First-principles data

Compound	Space group	Functional	Result
tetragonal TaHfWC3	I4mm, #107	GGA-PBE	unit cell volume (12 atoms) 135.9 Å³
rhombohedral CaLa3Rh4O14	R-3m, #166	r²SCAN	unit cell volume (hexagonal axes, 66 atoms) 840.2 Å³
monazite-type strontium selenate	-	PBE0	unit cell volume 354.2 Å³; number of atoms in the cell 24
tetragonal MgZnS2	P-4m2, #115	r²SCAN	unit cell volume 84.20 Å³; number of formula units Z 1
trigonal PbSn2SSe2	P3m1, #156	PET-OMAD-S (machine-learned potential)	unit cell volume 156.7 Å³; number of formula units Z 1
Rb2PdHg2Cl8	C2/m	SevenNet-l3i5 (machine-learned potential)	unit cell volume (Z = 2) 814.2 Å³
tetragonal BaTi2Nb2O6	I4/mmm, #139	HSE	unit cell volume 550.0 Å³; number of formula units Z 4
cubic NiCu2	Fm-3m, #225	GGA-PBE	unit cell volume 166.3 Å³; number of formula units Z 4; volume per atom 13.86 Å³
hexagonal NaHf2N3	P63/mmc, #194	r²SCAN	unit cell volume (12 atoms) 156.2 Å³
Sc4RuCo	I422	HISS	unit cell volume 230.6 Å³; number of formula units Z 2
Ag2CuMnO4	P2/m	r2SCAN+U	unit cell volume 94.96 Å³; number of atoms in the cell 8
trigonal Sc3Ni2	P-3m1, #164	r²SCAN	unit cell volume (5 atoms) 91.25 Å³